| Formula | Space group | System | experiment | Functional | Remark | Result |
|---|---|---|---|---|---|---|
| Sc-Mg-Zn compound Sc2Mg2Zn | Cmmm | - | - | r²SCAN | - | minimum Sc–Zn interatomic distance 2.87 Å; minimum Mg–Mg interatomic distance 3.14 Å |
| ordered Hf0.75Ti0.25SSe | P-3m1 | (0001) biaxial strain, ε = +1% | - | rev-vdW-DF2 | - | average volume per atom 23.0 Å³/atom |
| forsterite (Mg2SiO4) | - | - | formation enthalpy = -2174.4 kJ/mol (forsterite, 298 K, assessed for consistency with phase equilibria) | optB88-vdW | - | heat of formation -3.08 eV/atom |
| Bi2Se2S | R-3m | - | - | r²SCAN+rVV10 | - | calculated lowest direct bandgap 0.59 eV; calculated Eg (with SOC) 0.00 eV |
| CH5ClNO3PZn | P21/c | - | - | r²SCAN+rVV10 | - | calculated lowest direct bandgap 5.57 eV |
| scandium gallium oxide ScGaO3 | C2/c | - | - | r²SCAN | - | minimum Ga–O interatomic distance 1.82 Å; minimum Sc–O interatomic distance 2.03 Å |
| Ba-Ag-Cu compound BaAgCu2 | R-3m | - | - | LDA+SOC | - | average volume per atom 21.6 Å³/atom |
| chalcopyrite SnZnN2 | - | Sn_Zn, Δμ from equilibrium with the host's decomposition products | - | r²SCAN with HSE06 band edges | further charges may be stable | energy of formation for net charge +2 with the electron chemical potential at the VBM -1.81 eV; energy of formation for net charge +1 with the electron chemical potential at the VBM -0.67 eV |
| vanadium tin antimonide V3SnSb2 | P21/m | (111)-oriented surface | - | r²SCAN | - | specific surface energy 0.83 J m⁻² |
| Ti-W compound TiW4 | C2/m | - | - | r²SCAN | - | bulk modulus B 269 GPa |
| Cu2MoBr6 | R-3 | - | - | rVV10+SOC | - | electronic density of states near the Fermi level (within about 0.2 eV) 0.531 states/eV per atom; largest single-site spin moment (m_max) 1.873 Bohr magnetons; largest single-atom μ_orb (magnitude) 0.057 Bohr magnetons |
| Mg3Zn4Te7 | Cm | on the lattice of Cd3Zn4Te7 | - | HSE06 | - | calculated electronic band gap 2.46 eV |
| Al3PAs2 | I-4m2 | - | - | PBEsol | - | lowest q = 0 optical phonon frequency ν_opt (minus sign if imaginary) 89.37 cm⁻¹; average high-frequency dielectric constant 9.150; direction-averaged n(0) 3.025 |
| Nb-W-Mo compound Nb4W3Mo2 | P-3m1 | (10-10)-oriented surface, 11.7-Å-thick slab | - | r²SCAN+SOC | doubtful | electronic density of states near the Fermi level (within about 0.2 eV) 0.768 states/eV per atom |
| R-3m BaNiF6(11-20) on P-4m2 AlInP2(100) [zincblende (110)] | - | - | - | r²SCAN+rVV10 with HSE06 band edges | - | valence band step from AlInP2 to BaNiF6 -3.28 eV; conduction band step from AlInP2 to BaNiF6 -1.49 eV |
| B2 CdAu | - | - | - | r²SCAN | - | interband part of Im ε(ω) at a photon energy of 0.5 eV 7.2; interband part of Im ε(ω) at a photon energy of 0.75 eV 11; interband part of Im ε(ω) at a photon energy of 1 eV 21; interband part of Im ε(ω) at a photon energy of 1.25 eV 16; interband part of Im ε(ω) at a photon energy of 1.5 eV 16; interband part of Im ε(ω) at a photon energy of 2 eV 19 |